First-principles data

compound	symmetry	case	theory	lattice thermal conductivity within one 100 nm grain (a) [W/(m K)]	lattice thermal conductivity within one 100 nm grain (b) [W/(m K)]	lattice thermal conductivity within one 100 nm grain (c) [W/(m K)]
thulium chromium oxide TmCrO3	Pnma	at 300 K	r²SCAN+U	5.0	4.6	4.7
niobium cobalt aluminum antimonide Nb2Co2AlSb	I-42d	at 600 K	r²SCAN	5.9	5.9	5.1
SrGeOS	Pbcm	at 600 K	r²SCAN	0.78	1.4	3.8
rutile-type VF2	-	at 300 K	r²SCAN+U	8.3	8.3	14